Calculated properties

DFT-PBEsol gives the neutral Sc<sub>i</sub> defect in Sc<sub>2</sub>Pt<sub>4</sub>AlSi<sub>3</sub> (P-4m2, no. 115) (40-site supercell, all Δμ = 0 relative to the elemental phases) a formation enthalpy of 1.99 eV.
r2SCAN+D4 predicts that the neutral v<sub>Zn</sub> defect (site 4 of 4) in HgZn<sub>4</sub>S<sub>4</sub>Se (Cm, no. 8) (30-site supercell, all Δμ = 0 relative to the elemental phases) has a formation enthalpy of 4.37 eV.
rVV10 predicts that a neutral Sb vacancy in SbP (P-1) (36-atom cell, P-rich) (remark: doubtful: the cells may differ in a second way, such as a distortion that only some of them made, so their differences needn't come from the stated change) has a formation enthalpy of 0.70 eV.
DFT-r2SCAN gives the neutral v<sub>Mo</sub> defect in monoclinic hafnium molybdate (C2/c, no. 15) (μ_Mo at the Mo-rich limit) a formation enthalpy of 11.77 eV.
DFT-HSE06 gives the neutral v<sub>Cu</sub> defect in CuAsO<sub>4</sub> (C2/c, no. 15) (36-site supercell, all Δμ = 0 relative to the elemental phases) a formation enthalpy of 6.90 eV.
DFT-r2SCAN gives the neutral Va<sub>V</sub> defect in TaVO<sub>5</sub> (Pnma, no. 62) (μ_V at the V-rich limit) a formation enthalpy of 12.57 eV.
rVV10 gives the neutral v<sub>Se</sub> defect (next to 3 Mo) in NbMoS<sub>2</sub>Se<sub>2</sub> (Imm2, no. 44) (24-site supercell, all Δμ = 0 relative to the elemental phases) a formation enthalpy of 2.91 eV.
BEEF-vdW predicts that a neutral Mo vacancy (site 2 of 3) in Mo5Ag (C2/m) (36-atom cell, Ag-rich) (remark: doubtful: it includes the strain energy of another functional's geometry) has a formation enthalpy of 2.87 eV.